Computed values

BeZn$_3$Se$_4$ [P$\bar{4}$3m] | r2SCAN+rVV10 | magnetic moment per atom: 0.0 Bohr magnetons per atom
Ir$_3$Mg [Pm$\bar{3}$m] | r2SCAN meta-GGA | magnetic moment per atom: 0.0 Bohr magnetons per atom